First-principles data

With r2SCAN+U, we obtain for tetragonal MoSrO3 (P4/mmm, #123) a Sr 4d contribution to N(EF) in states per eV per Sr atom of 0.021, a Mo 4d contribution to N(EF) in states per eV per Mo atom of 0.44 and an O 2p contribution to N(EF) in states per eV per O atom of 0.073.
Calculations on tetragonal Ga4PtNi3Y2 (P-4m2, #115) with DFT (r2SCAN) yield an Y 4d contribution to N(EF) in states per eV per Y atom of 0.76, a Ni 3d contribution to N(EF) in states per eV per Ni atom of 0.55, a Pt 5d contribution to N(EF) in states per eV per Pt atom of 0.22, a Ga 4s contribution to N(EF) in states per eV per Ga atom of 0.035 and a Ga 4p contribution to N(EF) in states per eV per Ga atom of 0.49.
Calculations on orthorhombic Ga8Cu2Co3 (Cmmm, #65) with DFT (r2SCAN) yield a Co 3d contribution to N(EF) in states per eV per Co atom of 0.67, a Cu 3d contribution to N(EF) in states per eV per Cu atom of 0.093, a Ga 4s contribution to N(EF) in states per eV per Ga atom of 0.058 and a Ga 4p contribution to N(EF) in states per eV per Ga atom of 0.20.
With DFT (r2SCAN), we obtain for cubic InCu4Y (F-43m, #216) an Y 4d contribution to N(EF) in states per eV per Y atom of 0.059, a Cu 3d contribution to N(EF) in states per eV per Cu atom of 0.010, an In 5s contribution to N(EF) in states per eV per In atom of 0.00 and an In 5p contribution to N(EF) in states per eV per In atom of 0.080.